Ca2CrO3(PO4) in Cm by r2SCAN with spin–orbit coupling -> m_orb(Cr) for M ∥ b -0.007 μ_B, orbital magnetic moment of chromium with spins along [1 0 0.18] -0.012 μ_B
Tl4ErY3S8 in R-3m by r2SCAN+rVV10 -> effective mass of electrons 0.93 mₑ
Ba2YbTaO6 in Fm-3m, on the r2SCAN+rVV10 structure by hybrid DFT (HSE06) (remark: on the structure from r²SCAN+rVV10) -> electronic dielectric constant 4.12
PbICl in Pnma by r2SCAN+rVV10 -> effective mass of electrons 0.43 mₑ
BaIn2(011) surface in Imma, no. 74, top layer Ba, then In by DFT (r2SCAN) -> workfunction 2.7 eV
Ag2Al2Bi2Cl8S3 in P-62c, no. 190 by r2SCAN+rVV10 -> mean atomic volume 27 Å³/atom
NaSr2 in I4/mmm, no. 139 by DFT (r2SCAN) -> bare intraband plasma frequency ħω_p 3.73 eV, Q_LSP (−ε′/ε″) at 633 nm 2.4, solar absorptance αs (opaque) 22 %, daylight transmission at 10 nm thickness 69 %, width of the photon-energy range with hyperbolic dispersion 0.00 eV
alpha-GeTe, +1.5% shear, axes [1-100] and [11-20] by hybrid DFT (HSE06) -> calculated energy band gap 0.6 eV; vs expt.: unstrained GeTe (R3m): optical gap = 0.8 eV (crystalline, approximate absorption edge, probably Burstein-shifted above the true gap)